compound & symmetry & method & remark & result \\
\hline
Tl3CuNb2Se12 & P21/c & B3LYP & it relaxed far from the starting structure & unit-cell volume (72 atoms) 2403 Å³ \\
scrutinyite-type SnO2 & - & SCAN & - & unit-cell volume (12 atoms) 142.4 Å³ \\
cementite (Fe3C) & Pnma, orthorhombic & BEEF-vdW & - & unit-cell volume 154.1 Å³; number of formula units Z 4 \\
Ga6PAs5 & Cm & PBE & - & unit-cell volume (Z = 2) 557.1 Å³; volume per atom 23.21 Å³ \\
tetragonal FeAgO4 & I-4, tetragonal & MACE-MPA-0 (machine-learned potential) & - & unit-cell volume 191.8 Å³; number of atoms in the cell 12 \\
orthorhombic PtAl4Ge5 & Cmcm, orthorhombic & r2SCAN & - & unit-cell volume 3238 Å³; number of atoms in the cell 160; volume per atom 20.24 Å³ \\
tetragonal ZrMoRu & I4mm, tetragonal & r2SCAN+SOC & - & unit-cell volume (6 atoms) 101.2 Å³ \\
hexagonal Zr2Mo3Co & P63/mmc, hexagonal & r2SCAN & - & unit-cell volume 206.4 Å³; number of atoms in the cell 12 \\
monoclinic Cr2O5 & C2/m, monoclinic & r2SCAN+U & - & unit-cell volume 184.8 Å³; number of atoms in the cell 14 \\
rhombohedral ZrSiC2 & R3m, rhombohedral & SevenNet-0 (machine-learned potential) & - & unit-cell volume (hexagonal axes) 160.2 Å³; number of formula units Z 3 \\
KLaMo2O8 & I-4 & r2SCAN & - & unit-cell volume 355.0 Å³; number of formula units Z 2 \\
cubic MgZrAuZn & F-43m, cubic & HSE06 & - & unit-cell volume (16 atoms) 291.6 Å³ \\
Fr2Rb2CuAg3Te4 & Cm & r2SCAN+rVV10 & - & unit-cell volume (24 atoms) 836.7 Å³ \\
orthorhombic TiCu2 & Cmcm, orthorhombic & r2SCAN & - & unit-cell volume 157.2 Å³; number of atoms in the cell 12 \\
rhombohedral La3SnN & R-3m, rhombohedral & PBEsol & - & unit-cell volume (hexagonal axes, 45 atoms) 1152 Å³ \\
cubic LaPtCu4 & F-43m, cubic & WC & - & unit-cell volume 359.3 Å³; number of formula units Z 4 \\
monoclinic TiCo6Zn5 & P2/m, monoclinic & r2SCAN & - & unit-cell volume (Z = 1) 145.9 Å³; volume per atom 12.16 Å³ \\
hexagonal RbICl2 & P63/mmc, hexagonal & PBEsol & - & unit-cell volume 366.7 Å³; number of atoms in the cell 8; volume per atom 45.84 Å³ \\
cubic double perovskite Pb2MgWO6 & - & r2SCAN & - & unit-cell volume (40 atoms) 507.3 Å³; volume per atom 12.68 Å³ \\
cubic CaCu4In & F-43m, cubic & r2SCAN & - & unit-cell volume (Z = 4) 371.1 Å³ \\
(HPOF2)(PF3) & P21/m & r2SCAN+rVV10 & - & unit-cell volume 256.1 Å³; number of atoms in the cell 18 \\
cubic Ru2FePb & Fm-3m, cubic & PBEsol & - & unit-cell volume (Z = 4) 243.2 Å³ \\
tetragonal LuInV2O8 & I-4, tetragonal & r2SCAN+D3(BJ)-ATM & - & unit-cell volume 265.4 Å³; number of formula units Z 2 \\
rhombohedral Mg2MnTi3O8 & R3m, rhombohedral & r2SCAN & - & unit-cell volume (hexagonal axes, Z = 3) 459.1 Å³ \\
monoclinic Mn6ZnSn & Pm, monoclinic & MACE-MPA-0 (machine-learned potential) & doubtful & unit-cell volume (Z = 1) 106.5 Å³ \\
tetragonal La2ScFeO6 & P4/mmm, tetragonal & PBE & - & unit-cell volume (10 atoms) 124.7 Å³ \\
tetragonal BeAg2SnSe4 & I-42m, tetragonal & PBEsol & - & unit-cell volume 381.2 Å³; number of formula units Z 2 \\
orthorhombic Hf2ZrNbO8 & Amm2, orthorhombic & PBEsol & - & unit-cell volume (24 atoms) 258.8 Å³ \\
tetragonal Rb2VF6 & I4/mmm, tetragonal & r2SCAN+U & - & unit-cell volume 310.0 Å³; number of atoms in the cell 18 \\
La4Ga9Ge & Amm2 & r2SCAN & - & unit-cell volume 628.9 Å³; number of atoms in the cell 28 \\
rhombohedral LaGaSc2O6 & R3, rhombohedral & MACE-MPA-0+D3(BJ) (machine-learned potential) & - & unit-cell volume (hexagonal axes, 30 atoms) 361.7 Å³ \\
δ′-NbN & P63/mmc, hexagonal & PET-MAD-S 1.6 (machine-learned potential) & - & unit-cell volume (Z = 2) 42.87 Å³ \\